{"compound": "YSc4AlIn2N8", "space_group": "Pm", "method": "PBEsol", "unit cell volume (16 atoms) [Å³]": 185.8, "volume per atom [Å³]": 11.61}
{"compound": "Ag2CdSiS4", "space_group": "I-42m", "method": "r2SCAN", "cell volume [Å³]": 356.5, "number of formula units Z": 2, "volume per atom [Å³]": 22.28}
{"compound": "InAlPAs", "space_group": "P3m1", "method": "AM05", "unit cell volume (4 atoms) [Å³]": 96.81, "volume per atom [Å³]": 24.20}
{"compound": "spinel MnIn2O4", "method": "PBE+U", "unit cell volume (56 atoms) [Å³]": 771.7, "volume per atom [Å³]": 13.78}
{"compound": "ordered Mg0.5Hg0.5Se", "space_group": "Cm", "method": "r2SCAN", "unit-cell volume [Å³]": 445.3, "number of atoms in the cell": 16, "volume per atom [Å³]": 27.83}
{"compound": "HfZr2TiN4", "space_group": "Pmmm", "method": "r2SCAN", "unit-cell volume [Å³]": 91.16, "number of formula units Z": 1, "volume per atom [Å³]": 11.39}
{"compound": "Y2Pd6H", "space_group": "Fm-3m", "method": "r2SCAN", "unit cell volume (36 atoms) [Å³]": 555.5}
{"compound": "CdZn2Te3", "space_group": "P31m", "method": "Stillinger-Weber (force field)", "unit cell volume (Z = 2) [Å³]": 361.4}
{"compound": "Ba2VO3", "space_group": "C2/m", "method": "PBEsol", "cell volume [Å³]": 186.2, "number of atoms in the cell": 12}
{"compound": "LaIr2In2", "space_group": "I4/mmm", "method": "SOGGA", "unit cell volume [Å³]": 213.9, "number of atoms in the cell": 10, "volume per atom [Å³]": 21.39}
{"compound": "SrCaMgSi2O7", "space_group": "P2_1", "method": "r²SCAN+rVV10", "cell volume V [Å³]": 314.9, "number of atoms in the cell": 24}
{"compound": "BaSnO3", "space_group": "C2/c", "method": "r2SCAN", "cell volume (60 atoms) [Å³]": 1194}